Calculated properties

Compound & Space group & Method & Result \\
\hline
Ru$_{2}$NpSi$_{2}$ & I4/mmm, No. 139 & PBEsol & unit cell volume (Z = 2) 160.9 Å³ \\
CuSc$_{3}$C & Pm-3m, No. 221 & r2SCAN+rVV10 & unit cell volume 88.35 Å³; number of atoms in the cell 5 \\
Al$_{8}$Sb$_{3}$P$_{5}$ & C2, No. 5 & SevenNet-0 (machine-learned potential) & unit cell volume 782.5 Å³; number of formula units Z 2 \\
Ir$_{2}$MgSi$_{2}$ & Pmmn, No. 59 & PBEsol & unit cell volume 152.2 Å³; number of atoms in the cell 10 \\
NiPtSi & F-43m, No. 216 & WC & unit cell volume (Z = 4) 166.2 Å³ \\
HfGeO$_{3}$ & R-3, No. 148 & r2SCAN & unit cell volume (hexagonal axes, 30 atoms) 489.6 Å³; volume per atom 16.32 Å³ \\
B2 PtAl & Pm-3m & r2SCAN+rVV10 & unit cell volume (2 atoms) 28.66 Å³ \\
Fe$_{2}$RuIrSr$_{2}$Si$_{4}$ & C222, No. 21 & MACE-MPA-0 (machine-learned potential) & unit cell volume 355.8 Å³; number of formula units Z 2 \\
half-Heusler CoZrSb & - & PET-OMat-S (machine-learned potential) & unit cell volume (12 atoms) 226.4 Å³; volume per atom 18.87 Å³ \\
LaCrOS & P4/nmm & r2SCAN & unit cell volume 142.0 Å³; number of formula units Z 2 \\
SnMgO$_{2}$ & P4mm, No. 99 & rev-vdW-DF2 & unit cell volume (Z = 3) 210.7 Å³ \\
Ge2HgS2Te & P-3m1 & MACE-MPA-0 (machine-learned potential) & unit cell volume 137.0 Å³; number of formula units Z 1 \\